Computed values

kermesite (Sb2OS2) (space group P-1); r²SCAN+D4; total spin moment 0.00 μB per formula unit
ZrCrSe4 (space group P2/m); OFR2; magnetic moment 2.32 μB per formula unit
Al7Cr3Te14 (space group P3); r²SCAN+rVV10 (remark: the magnetic order is undecided); total spin moment 11.00 μB per formula unit
Sb4Te2Se (space group R-3m, No. 166); r²SCAN+rVV10; magnetic moment per formula unit 0.00 μB